Simulation summary

compound; symmetry; theory; result
Rb2Na3(CN2)2(N3); No. 69; DFT-r2SCAN; unit cell volume (56 atoms) 838.9 Å³
Cs2Ag2HfSe4; C222; DFT-HSE06; cell volume V (Z = 2) 592.7 Å³
cubic rubidium tetrahydridoborate; No. 216; DFT-HSE06; "unit-cell volume 339.1 Å³; number of formula units Z 4"
CuCoS2; No. 194; DFT (LDA); "unit cell volume 121.4 Å³; number of atoms in the cell 8"
Mg3CuSn; No. 51; DFT-r2SCAN; "unit cell volume (10 atoms) 204.3 Å³; volume per atom 20.43 Å³"
vanadium(IV) carbide; No. 187; MACE-MPA-0 (machine-learned potential); unit cell volume (Z = 1) 18.88 Å³
Sr2AlNbO6; Fm-3m; DFT-r2SCAN; "volume of the conventional unit cell 472.4 Å³; number of atoms in the cell 40"
Pb4AsSe3; No. 166; DFT-r2SCAN; "unit cell volume (hexagonal axes) 686.6 Å³; number of atoms in the cell 24"
SrPb3Cu2O6; No. 5; DFT-PBEsol; "unit cell volume (Z = 2) 351.5 Å³; volume per atom 14.65 Å³"
GeSiN2O; No. 4; PET-OMAD-S (machine-learned potential); volume of the conventional unit cell (Z = 2) 128.9 Å³
Tl2Se; P-3m1; rMS-RPBEl; "volume of the unit cell 109.4 Å³; number of atoms in the cell 3; volume per atom 36.47 Å³"
Rb5LiO2Te; No. 123; r2SCAN+rVV10; "conventional cell volume 289.3 Å³; number of atoms in the cell 9; volume per atom 32.14 Å³"